First-principles data

- CoSnAs (P21/c): DFT (r2SCAN) As 4s electron count per atom (filled states) 1.7, occupied As 4s band centre relative to EF -11.09 eV, As 4p electron count per atom (filled states) 3.5, occupied As 4p band centre relative to EF -3.49 eV
- Zr3AlC2 MAX phase: r2SCAN+rVV10 bulk modulus 152 GPa
- antifluorite Ir2P (100) on tetragonal ZrO2 (001): r2SCAN+rVV10 with HSE06 band edges (remark: this method failed a lab check: a barrier's change between two metals on one substrate) φBn 1.90 eV, φBp 3.79 eV
- BaPt2In5 (Immm): DFT (r2SCAN) DOS at EF 0.27 per eV per atom
- ordered Sc0.5Al0.5N (Pmc21), free holes: r2SCAN+SOC Seebeck coefficient at 600 K and a carrier concentration of 1e+18 cm⁻³ 671 μV K⁻¹, Seebeck coefficient at 600 K and a carrier concentration of 1e+19 cm⁻³ 474 μV K⁻¹, Seebeck coefficient at 600 K and a carrier concentration of 1e+20 cm⁻³ 285 μV K⁻¹, Seebeck coefficient at 600 K and a carrier concentration of 1e+21 cm⁻³ 140 μV K⁻¹
- SnCd3STe3 (P3m1), (11-20) in-plane biaxial strain of -0.8%: DFT (r2SCAN) volume per atom 33.7 Å^3/atom
- ZnIn2SeS3 (P1), temperature: 300: Boltzmann equation in r2SCAN average lattice thermal conductivity at room temperature from the Boltzmann transport equation with r2SCAN 6.75 W m⁻¹ K⁻¹, smallest principal value of the lattice thermal conductivity tensor at room temperature calculated with the r²SCAN functional 5.75 W m⁻¹ K⁻¹, lattice thermal conductivity anisotropy κ_max/κ_min at room temperature (r2SCAN) 1.36, mode-averaged phonon linewidth normalized by frequency at room temperature with the r2SCAN meta-GGA 1.4 %, Wigner coherence term as a fraction of the total lattice thermal conductivity at room temperature (r2SCAN, Boltzmann transport) 0.86 %
- Y2Ir5GaB2 (P4/mbm): DFT (r2SCAN) unscreened Drude plasma energy 2.21 eV, lowest principal unscreened plasma frequency 1.81 eV, lowest-energy plasmon 19.62 eV, αs (opaque sample) 49 %, daylight transmittance of a 10 nm film 21 %, width of the hyperbolic frequency range 0.00 eV